Nd2PdPb (space group Pnma) | r2SCAN | unit-cell volume: 903.0 Å³ | number of atoms in the cell: 32 | volume per atom: 28.22 Å³
Zn₃V₂TeO₁₀ (space group P2₁/c) | r2SCAN | unit-cell volume: 868.5 Å³ | number of formula units Z: 4
rutile IrO₂ | r2SCAN | unit-cell volume: 63.66 Å³ | number of atoms in the cell: 6 | volume per atom: 10.61 Å³
Co₂B (space group I4/mcm) | PBEsol | unit-cell volume: 100.6 Å³ | number of atoms in the cell: 12 | volume per atom: 8.380 Å³
BaCuAu₂Te₃ (space group P2₁/m) | r2SCAN | unit-cell volume (14 atoms): 442.8 Å³
Mg₂ZnHg₃Se₃Te₃ (space group Cm) | PBEsol | unit-cell volume (Z = 2): 711.9 Å³ | volume per atom: 29.66 Å³
Sc₃Rh₂In₃ (space group P6̄2m) | PET-OMAD-S (machine-learned potential) | unit-cell volume (8 atoms): 153.4 Å³
Sc₃Ti₂Pt₃ (space group P6₃/mcm) | r2SCAN | unit-cell volume: 292.2 Å³ | number of atoms in the cell: 16
Ni₃InGaSe₂ (space group R3̄m) | r2SCAN | unit-cell volume (hexagonal axes): 337.1 Å³ | number of formula units Z: 3 | volume per atom: 16.05 Å³
InAl₂GaO₆ (space group R3) | r2SCAN | unit-cell volume (hexagonal axes): 292.7 Å³ | number of atoms in the cell: 30
V₆CoRh (space group Pm3̄) | HSE06 | unit-cell volume (8 atoms): 101.0 Å³
NiRhH₂ (space group C2/m) | PBEsol | unit-cell volume (Z = 4): 114.4 Å³ | volume per atom: 7.150 Å³
Y₂TaBiO₈ (space group I4̄m2) | PBEsol | unit-cell volume: 359.0 Å³ | number of formula units Z: 2 | volume per atom: 14.96 Å³
Sn₆Ge₈Si₃C₃ (space group Pm) | SevenNet-0 (machine-learned potential) | unit-cell volume (20 atoms): 442.7 Å³
BaMnAlIn₂ (space group P4/mmm) | rMS-RPBEl | unit-cell volume: 124.9 Å³ | number of atoms in the cell: 5
NiAl₄ (space group R3̄m) | SevenNet-l3i5 (machine-learned potential) | unit-cell volume (hexagonal axes): 220.2 Å³ | number of formula units Z: 3
Zr3Mo3C4 (space group C2) | PBEsol | unit-cell volume: 260.8 Å³ | number of formula units Z: 2 | volume per atom: 13.04 Å³
BeInAl₂SiN₅ (space group P2₁) | HSE06 | unit-cell volume (Z = 2): 206.6 Å³
Mn2Sn (space group Fm-3m) | r2SCAN+rVV10 | unit-cell volume (Z = 4): 257.6 Å³
MgHfO₃ (space group Cm) | PBE | unit-cell volume: 220.7 Å³ | number of formula units Z: 4
SnZnO₂ (space group C2/m) | r2SCAN | unit-cell volume: 213.6 Å³ | number of atoms in the cell: 16 | volume per atom: 13.35 Å³
CsDyZnTe₃ (space group Cmcm) | MS2 | unit-cell volume (Z = 4): 866.9 Å³
RuCo₄NiTi₂ (space group R3̄m) | r2SCAN (remark: doubtful) | unit-cell volume (hexagonal axes, 24 atoms): 301.0 Å³
Y₄SnBiS₂ (space group P2/m) | PBEsol | unit-cell volume: 198.0 Å³ | number of atoms in the cell: 8
Mg₂GaPN₄ (space group Pc) | r2SCAN+rVV10 | unit-cell volume (Z = 2): 175.0 Å³
Ru₂HfAl (space group Fm3̄m) | r2SCAN | unit-cell volume (16 atoms): 241.8 Å³ | volume per atom: 15.11 Å³
NdGaSb₂ (space group I4̄2d) | r2SCAN+rVV10 | unit-cell volume (Z = 8): 845.8 Å³
Zr₂MoTc (space group Fm3̄m) | r2SCAN+rVV10 | unit-cell volume (Z = 4): 285.8 Å³
Pd4AgAu3Zn2 (space group Amm2) | SG4 | unit-cell volume (20 atoms): 302.1 Å³
AuNb₇S₁₆ (space group P2/c) | r2SCAN+rVV10 | unit-cell volume (48 atoms): 942.7 Å³
PtSnS (space group P2₁3) | r2SCAN | unit-cell volume (Z = 4): 234.4 Å³
V₂WO₈ (space group P2) | PBEsol (remark: doubtful: it relaxed to a cell whose proportions differ from the given one's by over 8%) | unit-cell volume: 140.3 Å³ | number of formula units Z: 1